DFT results

At the r²SCAN level, Sc<sub>2</sub>Te<sub>3</sub> (Immm) shows a r²SCAN bandgap excluding SOC of 0.26 eV.
At the r²SCAN level, MgCo<sub>6</sub>SbAs<sub>3</sub> (P-6m2) shows a PDOS(E<sub>F</sub>) of cobalt 3d orbitals per eV per atom of Co of 0.54, a PDOS(E<sub>F</sub>) of antimony 5s orbitals per eV per atom of Sb of 0.027, a PDOS(E<sub>F</sub>) of antimony 5p orbitals per eV per atom of Sb of 0.19, a PDOS(E<sub>F</sub>) of arsenic 4s orbitals per eV per atom of As of 0.026 and a PDOS(E<sub>F</sub>) of arsenic 4p orbitals per eV per atom of As of 0.18.
According to r2SCAN+rVV10, a (21-31)-oriented Ni<sub>6</sub>P<sub>2</sub>S surface (P-62m) (non-spin-polarized) has a surface formation energy of 0.97 J/m2.
At the r²SCAN level, NbSi (Cmcm) shows a bare plasma frequency ω<sub>pl</sub> of 5.49 eV, an RMS Fermi velocity of 5.85 ×10⁵ m/s, a resistivity–mean free path product (ρλ) of 10.1 ×10⁻¹⁶ Ω m², a smallest principal plasma frequency of 4.69 eV, a highest plasma frequency ω<sub>p</sub> in any direction of 6.71 eV and a ρ<sub>0λ</sub> along the best axis of 6.45 ×10⁻¹⁶ Ω m².
According to r2SCAN + spin-orbit coupling, hole-type charge carriers in YScWO<sub>6</sub> (P-31c) has a maximum S²σ/τ at 300 K of 24 ×10¹⁰ W/(m K² s), a maximum S²σ/τ at 600 K of 30 ×10¹⁰ W/(m K² s) and a maximum S²σ/τ at 900 K of 29 ×10¹⁰ W/(m K² s).
At the r²SCAN level, Mg<sub>2</sub>MnSc<sub>2</sub>S<sub>6</sub> (C2/m) (at a temperature of 300 K) shows a cutoff frequency for 50% of the phonon heat transport of 59 1/cm and a cutoff frequency for 90% of the phonon heat transport of 251 1/cm.
At the r2SCAN+rVV10 level, Bi(0001) on Al2O3(0001) (corundum structure) (remark: this method failed a lab check: a work of adhesion's change between two substrates) shows a work of separation W<sub>sep</sub> of 0.44 J/m2 and an interfacial work of adhesion (bounded above by 2γ of the metal) of 0.44 J/m2.
At the r2SCAN+rVV10 shifted to the HSE06 gap level, CsRb<sub>3</sub>Tl<sub>2</sub>Br<sub>6</sub> (C2/m) shows a direct optical absorption onset E<sub>onset</sub> at 1 μm⁻¹ of 4.61 eV, a calculated onset energy in excess of the band gap E<sub>g</sub> of 0.06 eV, a direct optical absorption onset E<sub>onset</sub> at 10 μm⁻¹ of 5.11 eV, a direct absorption coefficient at 589 nm of 0.00 per μm and a photovoltaic efficiency limit of a 0.5 μm film from direct optical transitions of 0.0 %.
According to r2SCAN+rVV10 with HSE06 band edges, interstitial H in Sc2GeSe4 (Fd-3m) (in the growth that favours it most) (remark: further charges may be stable) has a formation energy with the Fermi level at midgap of 0.69 eV.
According to r²SCAN, Lu<sub>2</sub>MgGe<sub>2</sub> (P4/mbm) has a ⟨V<sub>Bader</sub>⟩(Lu) of 16.9 Å³, a ⟨V<sub>Bader</sub>⟩(Mg) of 10.3 Å³ and a ⟨V<sub>Bader</sub>⟩(Ge) of 30.1 Å³.
At the r²SCAN level, ScV6Sn6 (P6/mmm) shows an average volume per atom of 18.1 Å³ per atom.
At the r2SCAN with HSE06 band edges level, Ga on Se's site in CaGa2Se4 (Fddd) (site 32h at 0.0 0.09 0.25, in the growth that favours it most) (remark: further charges may be stable) shows a formation energy with the Fermi level at midgap of 3.52 eV.
According to r²SCAN, Zn<sub>2</sub>InTeO<sub>6</sub> (C2/c) has a per-atom electron population of the occupied Zn(3d) states of 9.9, a VBM-referenced center of mass of the occupied Zn 3d partial DOS of -6.39 eV, a per-atom electron population of the occupied In(5s) states of 0.6, a VBM-referenced center of mass of the occupied In 5s partial DOS of -7.01 eV, a per-atom electron population of the occupied In(5p) states of 0.7 and a VBM-referenced center of mass of the occupied In 5p partial DOS of -5.47 eV.
At the GGA-PBEsol level, cubic perovskite SrTiO<sub>3</sub> shows a ΔH<sub>f</sub> of -3.26 eV/atom. When SrTiO3 (Pm-3m) is measured, the formation enthalpy is -1672.4 kJ/mol, or -3.4666 eV/atom (298 K).
According to GGA-PBEsol, In<sub>4</sub>Ga<sub>2</sub>Sb<sub>5</sub>As (P3m1) has a softest optical mode frequency at q = 0 (negative if unstable) of 23.79 1/cm, a κ<sub>l</sub>,avg (300 K) of 8.103 W/(m K), a κ<sub>ph</sub>(300 K) perpendicular to the c axis of 8.924 W/(m K) and an orientation-averaged phonon thermal conductivity at 300 K for isotopically pure material of 8.142 W/(m K).
At the r2SCAN+rVV10 level, Rb<sub>4</sub>Ce<sub>3</sub>PuTe<sub>8</sub> (R-3m) shows an average volume per atom of 39.5 Å³ per atom.
At the DFT-LDA level, a neutral Fr-on-Rb antisite defect in FrRb<sub>2</sub>Br<sub>3</sub> (P-3m1) (24-atom simulation cell, with respect to the elemental phases) shows a defect formation enthalpy ΔH<sub>f</sub> of 0.22 eV.
According to r2SCAN+rVV10, P<sub>2</sub>Se<sub>3</sub> (P2<sub>1</sub>/c) has a hole mass 7° off the c-axis of 0.79 m0, a hole effective mass along b of 2.9 m0 and a hole effective mass at 7° from the normal to the bc plane of 4.2 m0.
According to GGA-PBEsol, V<sub>2</sub>MoIr (P4/mmm) has an average volume per atom of 13.7 Å³ per atom.
According to r2SCAN+rVV10, 1L WS<sub>2</sub> in contact with Tl(0001) has an unrelaxed work of separation W<sub>sep</sub> of 0.439 J/m2, an out-of-plane spacing between the 2D layer and the electrode of 3.155 angstrom, a work function Φ of the contact of 3.527 eV and a vacuum level change (sheet-covered minus bare surface) of 0.611 eV.
At the r²SCAN level, MgPt<sub>2</sub>Zn<sub>2</sub> (P4/mbm) shows a Fermi-level density of states g(E<sub>F</sub>) in the presence of SOC of 0.23 per eV per atom and a cohesive energy E<sub>c</sub> including the spin-orbit interaction of 3.61 eV/atom.
According to r2SCAN+rVV10, C<sub>14</sub>H<sub>16</sub>N<sub>2</sub>O<sub>6</sub>Zn (P2<sub>1</sub>/c) has an effective mass of electrons of 22.00 m0.
According to r²SCAN, Ta<sub>14</sub>V (P4<sub>2</sub>/mnm) has a density of states at the Fermi level of 0.74 per eV per atom.
According to r2SCAN+U+rVV10, TlHgCoCl<sub>5</sub> (C2/c) has an E<sub>hull</sub> of 51 meV/atom, a ρ<sub>calc</sub> of 4.92 g cm⁻³ and a formation energy with SOC of -0.915 eV/atom.
According to r²SCAN, YNiIrGe2 (P4/nmm) (remark: metallic, and in good metals electrons carry most of the heat) has a K/G of 2.02, a longitudinal acoustic velocity of 5.12 km/s, a S-wave velocity V<sub>S</sub> of 2.80 km/s, an average sound speed v<sub>avg</sub> of 3.12 km/s, a Debye characteristic temperature of 365 K and a theoretical minimum κ<sub>L</sub> of 0.92 W/(m K).
According to HSE06 + spin-orbit coupling, InAs/In0.5Ga0.5Sb on GaSb(001) has a conduction band offset (In<sub>0.5</sub>Ga<sub>0.5</sub>Sb relative to InAs) of 0.793 eV, a valence band offset (InAs relative to In<sub>0.5</sub>Ga<sub>0.5</sub>Sb) of -0.728 eV, a calculated energy gap of InAs of 0.263 eV and a calculated energy gap of In<sub>0.5</sub>Ga<sub>0.5</sub>Sb of 0.328 eV.
At the HSE level, Nb2GeAs3 (P-4m2) shows an average volume per atom of 17.1 Å³ per atom.
At the r²SCAN level, Cu<sub>3</sub>Au<sub>3</sub>Zn (P6<sub>3</sub>/m) shows a L* value of 88, a color coordinate a* of 1, a CIELAB b* of 9 and a CIELAB chroma C* of 9.
According to r2SCAN+rVV10, Rb<sub>2</sub>PbSn<sub>2</sub>S<sub>4</sub> (C2/m) has a Bader partial charge averaged over Rb sites of 0.81 e, a Bader partial charge averaged over Pb sites of 1.06 e, a Bader partial charge averaged over Sn sites of 0.86 e and a Bader partial charge averaged over S sites of -1.10 e.
According to r²SCAN, SrCuNpO<sub>5</sub> (P-1) has an E(VB) − E(VB−1) in the spin channel of the valence-band maximum of 0.17 eV and an absolute VBM↑–VBM↓ separation of 0.32 eV.
According to r²SCAN, ScZn3 (P63/mmc) has a PDOS(E<sub>F</sub>) of scandium 3d orbitals per eV per atom of Sc of 1.04 and a PDOS(E<sub>F</sub>) of zinc 3d orbitals per eV per atom of Zn of 0.011.
According to r²SCAN, Ba<sub>2</sub>Cu<sub>3</sub>Ge<sub>5</sub> (Ibam) has a main component V<sub>zz</sub> of the EFG tensor at Ba of 3.56 ×10²¹ V/m², a quadrupole asymmetry parameter for barium of 0.35, a size of the Ba NMR quadrupolar coupling C<sub>Q</sub> of 20.3 MHz and a highest nuclear quadrupole resonance frequency of barium of 10.4 MHz.